Computed values

r²SCAN+U run on Cs2F8NpRb (#119) finished: EFG V_zz (Rb) = -2.01 ×10²¹ V/m², asymmetry parameter η of the Rb EFG tensor = 0.07, Rb quadrupolar coupling constant C_Q (absolute value) = 6.49 MHz, highest NQR transition frequency for Rb = 3.25 MHz, EFG V_zz (F) = 7.09 ×10²¹ V/m², asymmetry parameter η of the F EFG tensor = 0.22
r²SCAN run on FeMn3S4 (#215) finished: magnetization = 0.066 T
HSE06 run on CuFeCm2O6 (#14) finished: calculated E_gap = 1.60 eV
r²SCAN+D3(BJ) run on (11-20) FrO2Y surface (#194), 8.9 Å slab finished: E_vac − E_CBM = 0.79 eV